Simulation summary

scandium iodide (R3̄, rhombohedral), vanadium atom occupying a Sc lattice site; r²SCAN+rVV10 with HSE06 band edges; donor level (+/0) above Ev: 0.26 eV; donor level (+/0) below Ec: 2.78 eV; acceptor level (0/-) above Ev: 1.47 eV; acceptor level (0/-) below Ec: 1.57 eV
corundum (alumina), pair made of a Zn atom occupying an Al lattice site and a Zn atom occupying an Al lattice site; PBE0; double donor level (2+/+) above Ev: 0.61 eV; donor level (+/0) above Ev: 0.89 eV; acceptor level (0/-) above Ev: 1.39 eV; double acceptor level (-/2-) above Ev: 2.09 eV
Ba₂LaTaO₆ (barium lanthanum tantalum oxide) (C2/m, monoclinic), missing Ta atom; HSE06; transition level (3-/5-) above Ev: 2.37 eV; transition level (3-/5-) below Ec: 2.73 eV
Sr₆YRhB₆O₁₈ (R3̄, rhombohedral), N atom occupying an O lattice site, 18f site, fractional coordinates 0.04, 0.16, 0.39; HSE06; acceptor level (0/-) above Ev: 2.35 eV; acceptor level (0/-) below Ec: 2.05 eV
CsNaTiO3 (Cmcm), Cs on Na's site; HSE06; donor level (+/0) above Ev: 0.59 eV; donor level (+/0) below Ec: 4.57 eV
As2Se2S (C2/m), S on As's site, site 4i at 0.11 0 0.42; HSE06 (remark: further charges may be stable); transition level (+/-) above Ev: 0.27 eV; transition level (+/-) below Ec: 0.84 eV; transition level (-/3-) above Ev: 0.80 eV; transition level (-/3-) below Ec: 0.31 eV
ZrPO₄F (C2/c, monoclinic), Zr self-interstitial; HSE06 (remark: further charges may be stable); transition level (4+/3+) above Ev: 3.09 eV; transition level (4+/3+) below Ec: 3.05 eV; triple donor level (3+/2+) above Ev: 3.38 eV; triple donor level (3+/2+) below Ec: 2.75 eV; double donor level (2+/+) above Ev: 4.86 eV; double donor level (2+/+) below Ec: 1.28 eV
scandium aluminate perovskite, H interstitial; DD-RSH-CAM; transition level (+/-) above Ev: 5.83 eV; transition level (+/-) below Ec: 2.41 eV
ZrSnS3 (Pnma), interstitial S; HSE06 (remark: further charges may be stable); transition level (0/2-) above Ev: 1.21 eV; transition level (0/2-) below Ec: 0.31 eV
monoclinic ZrO2 (P21/c), N on O's site next to Si on Zr's site; HSE06; triple donor level (3+/2+) above Ev: 2.14 eV; triple donor level (3+/2+) below Ec: 3.07 eV; transition level (2+/-) above Ev: 2.26 eV; transition level (2+/-) below Ec: 2.95 eV
magnesium aluminate spinel, vanadium atom occupying a Mg lattice site; HSE06; triple donor level (3+/2+) above Ev: 1.32 eV; triple donor level (3+/2+) below Ec: 5.86 eV; double donor level (2+/+) above Ev: 2.01 eV; double donor level (2+/+) below Ec: 5.16 eV; donor level (+/0) above Ev: 5.03 eV; donor level (+/0) below Ec: 2.14 eV
hexagonal La2O3 (P-3m1), Cr on La's site; r²SCAN with HSE06 band edges; triple donor level (3+/2+) above Ev: 1.41 eV; triple donor level (3+/2+) below Ec: 3.88 eV; double donor level (2+/+) above Ev: 1.66 eV; double donor level (2+/+) below Ec: 3.62 eV; acceptor level (0/-) above Ev: 3.67 eV; acceptor level (0/-) below Ec: 1.62 eV